We ran r2SCAN meta-GGA on Zn2Cu2Pd5 (No. 8) and found that its energy above the ground-state hull is 90 meV atom⁻¹, its cohesive energy Ec is 3.76 eV atom⁻¹, its DOS at the Fermi level is 0.30 per eV per atom, its Sommerfeld parameter γ from the bare DOS at EF is 6.39 mJ/(mol K²) and its crystallographic density Dx is 10.51 g/cc.

When Pt3AlSi5 (C2/c) is calculated with r2SCAN meta-GGA, the energy above the ground-state hull is 0.0 meV atom⁻¹, the cohesive energy Ec is 5.47 eV atom⁻¹, the DOS at the Fermi level is 0.15 per eV per atom, the Sommerfeld parameter γ from the bare DOS at EF is 3.24 mJ/(mol K²), the crystallographic density Dx is 8.70 g/cc and the formation energy per atom including spin-orbit coupling is -0.584 eV atom⁻¹.

We ran r2SCAN meta-GGA on Os3BaCs2O12 (No. 166) and found that its energy above the ground-state hull is 21 meV atom⁻¹, its cohesive energy Ec is 4.98 eV atom⁻¹, its DOS at the Fermi level is 0.13 per eV per atom, its Sommerfeld parameter γ from the bare DOS at EF is 5.4 mJ/(mol K²), its crystallographic density Dx is 6.85 g/cc and its formation energy per atom including spin-orbit coupling is -1.553 eV atom⁻¹.

We ran r2SCAN+rVV10 on Ba2NiCu2 (R-3m) and found that its energy above the ground-state hull is 52 meV atom⁻¹, its cohesive energy Ec is 3.49 eV atom⁻¹, its DOS at the Fermi level is 1.07 per eV per atom, its Sommerfeld parameter γ from the bare DOS at EF is 12.55 mJ/(mol K²) and its crystallographic density Dx is 5.51 g/cc.

We ran r2SCAN meta-GGA on Ag2CuY (No. 63) and found that its energy above the ground-state hull is 31 meV atom⁻¹, its cohesive energy Ec is 3.67 eV atom⁻¹, its DOS at the Fermi level is 0.48 per eV per atom, its Sommerfeld parameter γ from the bare DOS at EF is 4.52 mJ/(mol K²) and its crystallographic density Dx is 8.10 g/cc.

We ran r2SCAN meta-GGA on Sr12Ba (No. 87) and found that its energy above the ground-state hull is 10 meV atom⁻¹, its cohesive energy Ec is 1.81 eV atom⁻¹, its DOS at the Fermi level is 0.75 per eV per atom, its Sommerfeld parameter γ from the bare DOS at EF is 23.0 mJ/(mol K²) and its crystallographic density Dx is 2.61 g/cc.

When Ba4Ni3C5 (C2/m) is calculated with r2SCAN meta-GGA, the energy above the ground-state hull is 37 meV atom⁻¹, the cohesive energy Ec is 5.13 eV atom⁻¹, the DOS at the Fermi level is 0.30 per eV per atom, the Sommerfeld parameter γ from the bare DOS at EF is 8.6 mJ/(mol K²) and the crystallographic density Dx is 5.42 g/cc.

When YAsSe (No. 62) is calculated with r2SCAN meta-GGA, the energy above the ground-state hull is 0.0 meV atom⁻¹, the cohesive energy Ec is 4.83 eV atom⁻¹, the DOS at the Fermi level is 0.005 per eV per atom, the Sommerfeld parameter γ from the bare DOS at EF is 0.033 mJ/(mol K²) and the crystallographic density Dx is 5.98 g/cc.